Calculated properties

compound  symmetry  functional  result
Ti₃HfSi₄  Pmmm  PBEsol  volume of the unit cell (8 atoms) 118.8 Å³; volume per atom 14.85 Å³
Sb₄Se₄ICl₃  Cm  rVV10  volume of the unit cell 726.8 Å³; number of formula units Z 2; volume per atom 30.29 Å³
LiBiF4  P4/nbm  r²SCAN+U  volume of the unit cell (12 atoms) 153.4 Å³
Pr2InGe2  P4/mbm  PBEsol  volume of the unit cell (Z = 2) 234.5 Å³